TaS2 [R-3m] was studied in vdW-DF3-opt1, where its unit cell volume (hexagonal axes) equals 174.2 Å³, its number of formula units Z equals 3 and its volume per atom equals 19.35 Å³.
Within AM05, Pb3Zn2S2Te3 [Imm2] is found to have a unit cell volume (Z = 2) of 670.8 Å³ and a volume per atom of 33.54 Å³.
AgAu2Sn [F-43m] was studied in GGA-PBE, where its unit cell volume (16 atoms) equals 316.2 Å³.
Within HSE06, NaLaCuWO6 [P21/m] is found to have a unit cell volume (20 atoms) of 243.2 Å³.
MoAl8 [I4/mmm] was studied in HSE06, where its unit cell volume (18 atoms) equals 284.2 Å³.
Hf2GaC [P63/mmc] was studied in r²SCAN, where its unit cell volume (Z = 2) equals 129.6 Å³.
Hf2TiZrO8 [P2/m] was studied in SevenNet-l3i5 (machine-learned potential), where its unit cell volume equals 148.3 Å³, its number of atoms in the cell equals 12 and its volume per atom equals 12.36 Å³.
B2AsSb [P3m1] was studied in rSCAN, where its unit cell volume (4 atoms) equals 63.58 Å³.
CuCoOSe [R3m] was studied in PET-MAD-S 1.6 (machine-learned potential), where its unit cell volume (hexagonal axes, 12 atoms) equals 167.2 Å³ and its volume per atom equals 13.94 Å³.
Within PBE+U, Eu2Zn15Ge2 [R-3m] is found to have a unit cell volume (hexagonal axes, 57 atoms) of 989.5 Å³.
Within HSEsol, sulvanite-type Cu3TaS4 [P-43m] is found to have a unit cell volume (8 atoms) of 164.8 Å³.
Within r²SCAN, Mg3Ir4Si [I4/mmm] is found to have a unit cell volume of 223.8 Å³, a number of atoms in the cell of 16 and a volume per atom of 13.99 Å³.